{"formula": "ErCl3", "sg": "C2/m", "xc": "r²SCAN+rVV10", "conduction-band effective mass [m₀]": 1.30}
{"formula": "Y3AlO", "sg": "Cmcm", "xc": "r²SCAN", "energy above the hull (EAH) [meV per atom]": 36, "crystal binding energy relative to isolated atoms [eV per atom]": 5.21, "mass density [g/cm³]": 4.75}
{"formula": "MgSe4Zn3", "sg": "P-43m", "xc": "r²SCAN", "remark": "signs depend on the cell's orientation", "second-order nonlinear coefficient d14 [pm/V]": 15.7}
{"formula": "CaO4Sr3", "sg": "Imm2", "xc": "r²SCAN", "lattice thermal conductivity along the most conductive direction at 300 K (BTE, r2SCAN) [W/(m·K)]": 18.36}